Computed values

At the r2SCAN+rVV10 level, CsNpTiTe₅ (Pmma) shows an energy above the convex hull of 0.0 meV/atom, an E_coh per atom of 3.95 eV atom⁻¹, a density of states at the Fermi level of 0.31 per eV per atom, a bare linear specific-heat coefficient γ_b of 5.84 mJ/(mol K²), a theoretical density of 6.44 g/cc and a formation enthalpy with spin-orbit coupling of -1.042 eV atom⁻¹.